Computed values

| compound | space group | functional | remark | ω_max(Γ) [1/cm] |
|---|---|---|---|---|
| stannite Ag2CdGeSe4 | I-42m | r2SCAN+rVV10 | has imaginary modes; without LO-TO splitting | 272 |